Computed values

At the PET-OMAD-S (machine-learned potential) level, CdTe (space group Cmc21) shows a Hill shear modulus of 13.02 GPa, an aggregate Young's modulus Y (VRH) of 35.28 GPa, an isotropic Poisson ratio (VRH) of 0.355, a vL (polycrystal) of 3.152 km/s, a S-wave velocity of the polycrystalline material of 1.496 km/s and a Debye characteristic temperature from elastic data of 154.3 K. Experimentally, CdTe (F-43m) has a shear modulus of 14.2 GPa and a Poisson's ratio of 0.4. Experimentally, CdTe (cubic, F-43m) has a Young's modulus of 36.52 GPa. Experimentally, CdTe (zincblende, F-43m) has a longitudinal speed of sound of 3.35 km/s, a transverse speed of sound of 1.7 km/s (300 K) and a Debye temperature of 160 K (calorimetric, low-temperature limit).

At the rMGGAC level, rhombohedral ordered Ga0.2Al0.8P0.4As0.6 (space group R3m) shows a hole eff. mass (directional harmonic avg.) of 0.331 m₀.